Computed values

We ran HSE06 on tetragonal AgSc₅Se₈ in I4̄, No. 82 and found that its me* is 0.94 m_0. We ran PBEsol on Ti6AgAl in P-6m2 (remark: doubtful: the average over energy may be far from the value at the Fermi level itself, and can even change the other way) and found that its average DOS within approximately ±0.2 eV of the Fermi level is 1.430 states/eV per atom. When Ho₀.₆Dy₀.₄O₁.₅ on a GaN substrate is calculated with r2SCAN (remark: a learned potential made the glass), the insulator density is 8.390 g/cm^3 and the ion-clamped dielectric constant of the insulator is 3.821. When monoclinic Co₃AgBa₂F₁₂ in C2/m, No. 12 is calculated with HSE06, the computed direct gap Eg^dir is 2.56 eV. We ran r2SCAN + spin-orbit coupling on electron carriers in triclinic W₂CuLaO₈ in P1̄, No. 2 (remark: The undoped crystal's own electrons and holes change the coefficient by 10 μV/K or more up to 10¹⁸ per cm³ at 900 K, and the second set's often at heavier doping and lower temperature too. Those values hang on the gap, and on giving electrons and holes the same relaxation time. r2SCAN usually makes a gap too narrow. HSE06 gives these bands a gap of 2.64 eV) and found that its thermoelectric power at 300 K and a carrier density of 1e+18 cm⁻³ is -704 uV/K, its thermoelectric power at 300 K and a carrier density of 1e+19 cm⁻³ is -506 uV/K, its thermoelectric power at 300 K and a carrier density of 1e+20 cm⁻³ is -308 uV/K and its thermoelectric power at 300 K and a carrier density of 1e+21 cm⁻³ is -113 uV/K. We ran r2SCAN+rVV10 on rhombohedral ordered Ba₀.₈Ca₀.₂Se in R3̄m, No. 166 and found that its √⟨u²⟩ per Cartesian component for Ba at 0 K is 0.039 Å, its √⟨u²⟩ per Cartesian component for Ca at 0 K is 0.056 Å and its √⟨u²⟩ per Cartesian component for Se at 0 K is 0.046 Å. We ran r2SCAN on rhombohedral ordered Ta₀.₇₅Nb₀.₂₅Fe₂ in R3m, No. 160 and found that its N(EF) with SOC is 0.95 per eV per atom and its E_coh with spin-orbit coupling is 5.55 eV per atom. When monoclinic BiMgO₅P in P2₁/c, No. 14 is calculated with r2SCAN, the 2p-projected electron count per O site in the occupied bands is 5.1 and the occupied O 2p band centre relative to the VBM is -2.62 eV. When rhombohedral SnIn₄CuS₈ in R3m, No. 160 (300 K) is calculated with r2SCAN, the third-order anharmonic force in classically sampled thermal configurations as a percent of the harmonic force is 21, the % of heat-carrying phonon scattering from 4ph processes is 11 and the wave-like tunneling share of κL in percent is 10. We ran r2SCAN on tetragonal Pd₅Sc₄La in P4/mmm, No. 123 and found that its 4d-projected electron count per Pd site in the occupied bands is 9.3 and its occupied Pd 4d band center relative to the Fermi level is -3.61 eV. When a neutral H vacancy (site 3 of 4) in monoclinic ZnN₂H₄Te in P2₁, No. 4 (32-atom cell, chemical potentials of the pure elements) is calculated with r2SCAN+rVV10, the E_form is 1.72 eV. We ran r2SCAN on orthorhombic GaWHf in Pmmn, No. 59 and found that its N(EF) with SOC is 0.40 per eV per atom.